First-principles data

compound, symmetry, system, method, remark, result
RbCu2VS4, Ama2, "Mn_Cu defect, site multiplicity 4, Wyckoff letter b, coordinates 0.25, 0.4, 0.25", r2SCAN with HSE06 band edges, -, "zero-phonon line for electron capture in charge state +1 1.39 eV; lattice relaxation energy for electron capture by the +1 charge state 0.17 eV; E_em (radiative e⁻ capture, initial charge +1) 1.22 eV; 300 K emission peak width (FWHM) for capture of a CBM electron by the +1 charge state 0.22 eV"
hafnium(IV) sulfide, R-3m, Fe_Hf defect, r2SCAN+rVV10 with HSE06 band edges, -, zero-phonon line for hole capture in charge state -2 1.49 eV; relaxation energy for hole capture in charge state -2 0.18 eV; emission peak energy for radiative hole capture in charge state -2 1.31 eV; FWHM at 300 K of the luminescence from hole capture by a centre of charge -2 0.23 eV
BiSnSbO6, P312, Nb_Sn defect, r2SCAN with HSE06 band edges, further charges may be stable, zero-phonon line for hole capture in charge state 0 2.48 eV; relaxation energy for hole capture in charge state 0 0.80 eV; mean phonon energy E_ph for capture of a hole by the 0 charge state 68 meV; lower-bound estimate of the Huang–Rhys parameter S for hole trapping in charge state 0 11.7; emission peak energy for radiative hole capture in charge state 0 1.69 eV
Cs2UO2(P2O7), Pmmn, "V_Cs defect, 4f position, fractional coordinates 0.57, 0.25, 0.49", r2SCAN with HSE06 band edges, further charges may be stable, "zero-phonon line for electron capture in charge state 0 2.76 eV; lattice relaxation energy for electron capture by the 0 charge state 1.25 eV; ⟨ħω⟩ (e⁻ capture, initial q = 0) 88 meV; configuration-coordinate crossing-point barrier for electron capture by the 0 charge state 0.45 eV; E_em (radiative e⁻ capture, initial charge 0) 1.51 eV; 300 K emission peak width (FWHM) for capture of a CBM electron by the 0 charge state 0.81 eV"
β-gallium sesquioxide, -, Pd_i defect, r2SCAN with HSE06 band edges, further charges may be stable, "zero-phonon line for electron capture in charge state +2 2.10 eV; lattice relaxation energy for electron capture by the +2 charge state 1.68 eV; ⟨ħω⟩ (e⁻ capture, initial q = +2) 39 meV; lower limit on the Huang–Rhys factor for electron capture by a center of charge +2 43.3; configuration-coordinate crossing-point barrier for electron capture by the +2 charge state 0.03 eV"
rutile hafnium(IV) oxide, -, V_O defect, r2SCAN with HSE06 band edges, further charges may be stable, zero-phonon line for hole capture in charge state +1 3.21 eV; relaxation energy for hole capture in charge state +1 1.08 eV; mean phonon energy E_ph for capture of a hole by the +1 charge state 51 meV; lower-bound estimate of the Huang–Rhys parameter S for hole trapping in charge state +1 21.2; classical hole capture barrier from the configuration coordinate diagram (initial charge +1) 1.05 eV; emission peak energy for radiative hole capture in charge state +1 2.13 eV
LaTa3O9, Pnma, "Mn_Ta defect, 4a position with (x, y, z) = (0, 0, 0)", r2SCAN with HSE06 band edges, further charges may be stable, zero-phonon line for hole capture in charge state -2 2.76 eV; relaxation energy for hole capture in charge state -2 1.04 eV; mean phonon energy E_ph for capture of a hole by the -2 charge state 73 meV; lower-bound estimate of the Huang–Rhys parameter S for hole trapping in charge state -2 14.3; classical hole capture barrier from the configuration coordinate diagram (initial charge -2) 0.71 eV; emission peak energy for radiative hole capture in charge state -2 1.71 eV
monoclinic Ba2BiTaO6, -, Pb_Bi defect, r2SCAN with HSE06 band edges, "The perfect crystal gains by a distortion that a defect or a carrier set off in another calculation, so it is probably unstable at 0 K, and these numbers are for the undistorted form", "zero-phonon line for electron capture in charge state 0 2.79 eV; lattice relaxation energy for electron capture by the 0 charge state 0.98 eV; ⟨ħω⟩ (e⁻ capture, initial q = 0) 74 meV; lower limit on the Huang–Rhys factor for electron capture by a center of charge 0 13.2; configuration-coordinate crossing-point barrier for electron capture by the 0 charge state 0.84 eV; E_em (radiative e⁻ capture, initial charge 0) 1.81 eV"
alpha-trisilicon tetranitride, P31c, "Y_Si defect, on the 6c site with fractional coordinates (0.08, 0.51, 0)", DD-RSH-CAM, -, "zero-phonon line for electron capture in charge state 0 5.16 eV; lattice relaxation energy for electron capture by the 0 charge state 2.02 eV; E_em (radiative e⁻ capture, initial charge 0) 3.15 eV; 300 K emission peak width (FWHM) for capture of a CBM electron by the 0 charge state 0.92 eV"
IrSbS, Pbca, interstitial H, r2SCAN with HSE06 band edges, -, zero-phonon line for hole capture in charge state -1 1.41 eV; relaxation energy for hole capture in charge state -1 0.34 eV; emission peak energy for radiative hole capture in charge state -1 1.07 eV; FWHM at 300 K of the luminescence from hole capture by a centre of charge -1 0.43 eV
TeSe5, C2, "Cl_Se defect, on the 4c site with fractional coordinates (0.11, 0.62, 0.82)", r2SCAN+rVV10 with HSE06 band edges, -, "zero-phonon line for electron capture in charge state +1 0.79 eV; lattice relaxation energy for electron capture by the +1 charge state 0.52 eV; ⟨ħω⟩ (e⁻ capture, initial q = +1) 9 meV; lower limit on the Huang–Rhys factor for electron capture by a center of charge +1 60.8; configuration-coordinate crossing-point barrier for electron capture by the +1 charge state 0.03 eV"
zircon-type yttrium orthoarsenate, -, H_i defect, r2SCAN with HSE06 band edges, -, zero-phonon line for hole capture in charge state -1 3.94 eV; relaxation energy for hole capture in charge state -1 1.39 eV; mean phonon energy E_ph for capture of a hole by the -1 charge state 56 meV; lower-bound estimate of the Huang–Rhys parameter S for hole trapping in charge state -1 24.8; classical hole capture barrier from the configuration coordinate diagram (initial charge -1) 1.17 eV; emission peak energy for radiative hole capture in charge state -1 2.55 eV
Ba2BiInSe5, Cmc21, V_In defect, r2SCAN+rVV10 with HSE06 band edges, further charges may be stable, zero-phonon line for hole capture in charge state -3 0.89 eV; relaxation energy for hole capture in charge state -3 0.33 eV; mean phonon energy E_ph for capture of a hole by the -3 charge state 13 meV; lower-bound estimate of the Huang–Rhys parameter S for hole trapping in charge state -3 25.8; classical hole capture barrier from the configuration coordinate diagram (initial charge -3) 0.25 eV; emission peak energy for radiative hole capture in charge state -3 0.57 eV
Na4AgF5, Immm, "V_Na defect, atomic position 4i: 0, 0, 0.4", r2SCAN with HSE06 band edges, "further charges may be stable; Its formation energy is below zero at every Fermi level, so either the crystal takes up this defect in bulk, or a competing phase that would limit it isn't listed", "zero-phonon line for electron capture in charge state 0 1.85 eV; lattice relaxation energy for electron capture by the 0 charge state 1.57 eV; ⟨ħω⟩ (e⁻ capture, initial q = 0) 44 meV; lower limit on the Huang–Rhys factor for electron capture by a center of charge 0 35.3; configuration-coordinate crossing-point barrier for electron capture by the 0 charge state 0.01 eV"
GaAl4Sb5, Imm2, "Si on Al's site, site 4d at 0 0.4 0.0", r2SCAN+rVV10 with HSE06 band edges, further charges may be stable, zero-phonon line for hole capture in charge state -1 1.38 eV; relaxation energy for hole capture in charge state -1 1.16 eV
HgBeSe2, Pna21, Se_i defect, r2SCAN with HSE06 band edges, -, "zero-phonon line for electron capture in charge state +1 1.37 eV; lattice relaxation energy for electron capture by the +1 charge state 0.36 eV; ⟨ħω⟩ (e⁻ capture, initial q = +1) 29 meV; lower limit on the Huang–Rhys factor for electron capture by a center of charge +1 12.6; configuration-coordinate crossing-point barrier for electron capture by the +1 charge state 0.70 eV; E_em (radiative e⁻ capture, initial charge +1) 1.01 eV"
CaY2S4, Pnma, V_Ca defect, r2SCAN with HSE06 band edges, further charges may be stable, zero-phonon line for electron capture in charge state +2 1.49 eV; configuration-coordinate crossing-point barrier for electron capture by the +2 charge state 0.01 eV
P2O5, Fdd2, interstitial Cu, r2SCAN with HSE06 band edges, -, "zero-phonon line for electron capture in charge state +2 5.50 eV; lattice relaxation energy for electron capture by the +2 charge state 1.17 eV; ⟨ħω⟩ (e⁻ capture, initial q = +2) 83 meV; lower limit on the Huang–Rhys factor for electron capture by a center of charge +2 14.0; configuration-coordinate crossing-point barrier for electron capture by the +2 charge state 4.02 eV; E_em (radiative e⁻ capture, initial charge +2) 4.33 eV"
3R-LaCuO2, -, Mg_Cu defect, r2SCAN with HSE06 band edges, -, zero-phonon line for hole capture in charge state 0 2.65 eV; relaxation energy for hole capture in charge state 0 0.54 eV; mean phonon energy E_ph for capture of a hole by the 0 charge state 58 meV; classical hole capture barrier from the configuration coordinate diagram (initial charge 0) 2.07 eV; emission peak energy for radiative hole capture in charge state 0 2.11 eV; FWHM at 300 K of the luminescence from hole capture by a centre of charge 0 0.46 eV
cubic Y2O3, Ia-3, P on O's site, r2SCAN with HSE06 band edges, further charges may be stable, zero-phonon line for hole capture in charge state -1 3.23 eV; relaxation energy for hole capture in charge state -1 0.93 eV; mean phonon energy E_ph for capture of a hole by the -1 charge state 52 meV; lower-bound estimate of the Huang–Rhys parameter S for hole trapping in charge state -1 17.8; classical hole capture barrier from the configuration coordinate diagram (initial charge -1) 1.42 eV; emission peak energy for radiative hole capture in charge state -1 2.30 eV
Ba2LaNbO6, C2/m, "N_O defect, Wyckoff position 8j (0.04, 0.27, 0.32)", r2SCAN with HSE06 band edges, further charges may be stable, "zero-phonon line for electron capture in charge state 0 2.76 eV; lattice relaxation energy for electron capture by the 0 charge state 1.32 eV; ⟨ħω⟩ (e⁻ capture, initial q = 0) 45 meV; lower limit on the Huang–Rhys factor for electron capture by a center of charge 0 29.2; configuration-coordinate crossing-point barrier for electron capture by the 0 charge state 0.39 eV; E_em (radiative e⁻ capture, initial charge 0) 1.44 eV"
cubic diindium trioxide, -, V_O defect, r2SCAN with HSE06 band edges, further charges may be stable, zero-phonon line for hole capture in charge state +1 2.37 eV; relaxation energy for hole capture in charge state +1 0.55 eV; mean phonon energy E_ph for capture of a hole by the +1 charge state 42 meV; lower-bound estimate of the Huang–Rhys parameter S for hole trapping in charge state +1 12.9; classical hole capture barrier from the configuration coordinate diagram (initial charge +1) 1.51 eV; emission peak energy for radiative hole capture in charge state +1 1.82 eV
C28H20Br2HgN8O2, P-1, "V_H defect, atomic position 2i: 0.21, 0.16, 0.21", r2SCAN+rVV10 with HSE06 band edges, -, "zero-phonon line for electron capture in charge state +1 1.32 eV; lattice relaxation energy for electron capture by the +1 charge state 0.68 eV; E_em (radiative e⁻ capture, initial charge +1) 0.63 eV; 300 K emission peak width (FWHM) for capture of a CBM electron by the +1 charge state 0.48 eV"
Cs5Nb2S4Cl9, Immm, Nb vacancy, r2SCAN+rVV10 with HSE06 band edges, further charges may be stable, zero-phonon line for hole capture in charge state -2 1.39 eV; relaxation energy for hole capture in charge state -2 0.82 eV; mean phonon energy E_ph for capture of a hole by the -2 charge state 15 meV; lower-bound estimate of the Huang–Rhys parameter S for hole trapping in charge state -2 53.6; classical hole capture barrier from the configuration coordinate diagram (initial charge -2) 0.10 eV; emission peak energy for radiative hole capture in charge state -2 0.57 eV
PdSeO3, P21/m, "O vacancy, site 4f at 0.3 0.54 0.29", r2SCAN+rVV10 with HSE06 band edges, -, zero-phonon line for hole capture in charge state -1 2.36 eV; relaxation energy for hole capture in charge state -1 0.22 eV; mean phonon energy E_ph for capture of a hole by the -1 charge state 55 meV; lower-bound estimate of the Huang–Rhys parameter S for hole trapping in charge state -1 4.0; classical hole capture barrier from the configuration coordinate diagram (initial charge -1) 5.17 eV; emission peak energy for radiative hole capture in charge state -1 2.14 eV
2H-carborundum, P63mc, C_i defect, HSE06, -, "zero-phonon line for electron capture in charge state +1 1.73 eV; lattice relaxation energy for electron capture by the +1 charge state 0.50 eV; ⟨ħω⟩ (e⁻ capture, initial q = +1) 112 meV; lower limit on the Huang–Rhys factor for electron capture by a center of charge +1 4.4; configuration-coordinate crossing-point barrier for electron capture by the +1 charge state 0.76 eV; E_em (radiative e⁻ capture, initial charge +1) 1.23 eV"
Mg3SeS2, Immm, Se vacancy, r2SCAN with HSE06 band edges, further charges may be stable, zero-phonon line for hole capture in charge state +1 1.85 eV; relaxation energy for hole capture in charge state +1 0.78 eV; mean phonon energy E_ph for capture of a hole by the +1 charge state 37 meV; classical hole capture barrier from the configuration coordinate diagram (initial charge +1) 0.37 eV; emission peak energy for radiative hole capture in charge state +1 1.07 eV
PdGeSeS2, C2/m, N_Se defect, r2SCAN+rVV10 with HSE06 band edges, -, zero-phonon line for hole capture in charge state -1 1.34 eV; relaxation energy for hole capture in charge state -1 0.36 eV; mean phonon energy E_ph for capture of a hole by the -1 charge state 38 meV; lower-bound estimate of the Huang–Rhys parameter S for hole trapping in charge state -1 9.4; classical hole capture barrier from the configuration coordinate diagram (initial charge -1) 0.68 eV; emission peak energy for radiative hole capture in charge state -1 0.98 eV
BaTeS3, Pnma, "V_S defect, 8d site (0.12, 0.51, 0.84)", r2SCAN+rVV10 with HSE06 band edges, further charges may be stable, "zero-phonon line for electron capture in charge state +1 1.83 eV; lattice relaxation energy for electron capture by the +1 charge state 0.41 eV; ⟨ħω⟩ (e⁻ capture, initial q = +1) 25 meV; lower limit on the Huang–Rhys factor for electron capture by a center of charge +1 16.7; configuration-coordinate crossing-point barrier for electron capture by the +1 charge state 1.21 eV; E_em (radiative e⁻ capture, initial charge +1) 1.41 eV"
CdZn4Te4S, Imm2, Ce_Cd defect, r2SCAN+rVV10 with HSE06 band edges, further charges may be stable, zero-phonon line for hole capture in charge state 0 1.79 eV; relaxation energy for hole capture in charge state 0 0.12 eV; emission peak energy for radiative hole capture in charge state 0 1.67 eV; FWHM at 300 K of the luminescence from hole capture by a centre of charge 0 0.19 eV
Sr2TiO3F2, P4/nmm, "V_O defect, 4f position, fractional coordinates 0.75, 0.25, 0.29", r2SCAN with HSE06 band edges, further charges may be stable, zero-phonon line for hole capture in charge state +1 2.48 eV; relaxation energy for hole capture in charge state +1 1.13 eV; mean phonon energy E_ph for capture of a hole by the +1 charge state 59 meV; lower-bound estimate of the Huang–Rhys parameter S for hole trapping in charge state +1 19.1; classical hole capture barrier from the configuration coordinate diagram (initial charge +1) 0.40 eV; emission peak energy for radiative hole capture in charge state +1 1.35 eV
SrWON2, P1, "Ce_Sr defect, 1a position with (x, y, z) = (0.74, 0.77, 0.75)", r2SCAN with HSE06 band edges, further charges may be stable, zero-phonon line for hole capture in charge state +1 0.95 eV; relaxation energy for hole capture in charge state +1 0.32 eV; mean phonon energy E_ph for capture of a hole by the +1 charge state 62 meV; lower-bound estimate of the Huang–Rhys parameter S for hole trapping in charge state +1 5.2; classical hole capture barrier from the configuration coordinate diagram (initial charge +1) 0.31 eV; emission peak energy for radiative hole capture in charge state +1 0.63 eV